Calculations on lanthanum silver telluride (La<sub>6</sub>AgTe<sub>8</sub>) (R-3) with r2SCAN+rVV10 yield a ρλ figure of merit along the worst transport axis of 65.5 ×10⁻¹⁶ Ω m² and a current spin polarization of 3 %.
Calculations on RhSn4 (Ccce) with DFT (r2SCAN) yield a ρλ figure of merit along the worst transport axis of 21.8 ×10⁻¹⁶ Ω m².
Calculations on HfTi<sub>3</sub>C<sub>2</sub>Sb<sub>2</sub> (P3m1) with DFT (r2SCAN) yield a ρλ figure of merit along the worst transport axis of 20.5 ×10⁻¹⁶ Ω m².
Calculations on La2Pt3AgGa4 (P-4m2) with DFT (r2SCAN) yield a ρλ figure of merit along the worst transport axis of 36.0 ×10⁻¹⁶ Ω m².